DFT results

r2SCAN meta-GGA predicts that monoclinic ordered Sn0.5Ge0.5 in C2/m has a unit cell volume of 459.5 Å³, a number of atoms in the cell of 16 and a volume per atom of 28.72 Å³. r2SCAN+rVV10 gives ZnIn3As3Te in R3m a cell volume V (hexagonal axes) of 675.1 Å³ and a number of formula units Z of 3. r2SCAN+SOC gives stannite BeCu2SnSe4 in I-42m a unit cell volume (16 atoms) of 344.0 Å³. MACE-MPA-0+D3(BJ) (machine-learned potential) predicts that tetragonal Ti2PbBaO6 in P4/mmm has a volume of the conventional unit cell of 126.0 Å³ and a number of atoms in the cell of 10. PET-OMat-S (machine-learned potential) gives orthorhombic AlGa3Sc2N6 in Cmmm a unit cell volume (24 atoms) of 247.0 Å³ and a volume per atom of 10.29 Å³. DFT (PBE) gives GdCu3S3 in P-31m a cell volume (14 atoms) of 251.4 Å³. r2SCAN+rVV10 gives NaBiPd2F8 in I422 a unit cell volume (24 atoms) of 324.0 Å³. optB88-vdW predicts that orthorhombic Ga3PdSr2 in Pmm2 (remark: doubtful: it relaxed to a cell whose proportions differ from the given one's by over 8%) has a volume of the unit cell (Z = 1) of 149.4 Å³. r2SCAN meta-GGA predicts that chalcopyrite InGaP2 in I-42d has a unit-cell volume of 365.3 Å³, a number of formula units Z of 4 and a volume per atom of 22.83 Å³. DFT (PBEsol) predicts that cubic AlCo2Sc in Pm-3m has a volume of the conventional unit cell of 205.7 Å³ and a number of atoms in the cell of 16. HSE06 hybrid DFT predicts that hexagonal Sb3O6B in P6_3/m has a volume of the conventional unit cell of 416.4 Å³ and a number of atoms in the cell of 20. r2SCAN meta-GGA predicts that tetragonal Cu3WTi4 in P4/mmm has a unit cell volume of 119.1 Å³ and a number of atoms in the cell of 8. DFT-LDA gives Ag5F4Br in I4/m a unit cell volume (20 atoms) of 301.0 Å³ and a volume per atom of 15.05 Å³. WC predicts that rock-salt NaBr in Fm-3m has a cell volume of 210.5 Å³ and a number of atoms in the cell of 8. DFT (PBEsol) predicts that orthorhombic GaIn2AsSb2 in F222 has a unit cell volume (24 atoms) of 575.0 Å³. r2SCAN+U predicts that monoclinic Ru2CoRbO8 in C2/m has a unit cell volume (24 atoms) of 389.0 Å³.